Crystal	Space group	System	Theory	Result
tetragonal GaMgBaNaSe2S2	P-4, No. 81	-	r²SCAN	magnetic moment per atom 0.00 Bohr magnetons per atom
rutile germanium dioxide	P4_2/mnm, No. 136	interstitial Cl diffusion, +1 charge state	HSE	barrier to migration in the [0 0 1] direction 0.93 eV
monoclinic Au2Co3La8	C2/m, No. 12	-	r²SCAN	Fermi-level DOS including spin-orbit effects 0.96 per eV per atom
Ba2Ti11O24	P1	-	r²SCAN	hole mass 9° off the (010) normal 2.1 m_0; hole effective mass at 9° from the a axis 5.3 m_0; hole effective mass mh* at 14° from [001] 7.0 m_0
chalcopyrite cadmium silicon arsenide	-	native As interstitial	r²SCAN with HSE06 band edges	no. of unpaired e⁻ (charge +1) 0.00; no. of unpaired e⁻ (charge 0) 1; no. of unpaired e⁻ (charge -1) 0.00
monoclinic W2Ta8Ti	C2/m, No. 12	-	r²SCAN	G 73.3 GPa; E 197 GPa; negative ratio of transverse to axial strain 0.34; mass density 16.1 g/cm³; bulk modulus (K) 206 GPa; elastic anisotropy index Aᵁ 0.07
monoclinic lithium ammonium monofluorophosphate	P2_1/c, No. 14	-	r²SCAN+rVV10	mean on-site interatomic force constant (IFC) for Li 85 N/m; mean on-site interatomic force constant (IFC) for P 1066 N/m; mean on-site interatomic force constant (IFC) for O 357 N/m; mean on-site interatomic force constant (IFC) for N 1013 N/m; mean on-site interatomic force constant (IFC) for H 254 N/m; mean on-site interatomic force constant (IFC) for F 202 N/m
triclinic Hg2AgTlCl8	P-1, No. 2	-	HSE	calculated band gap 1.86 eV